Simulation summary

When Mg-site Li in Cu2 Mg1 O4 (space group I41/a) is calculated with DFT-HSE06 (remark: further charges may be stable), the transition level above valence band (+1/-1) is 0.69 eV and the transition level below conduction band (+1/-1) is 1.43 eV.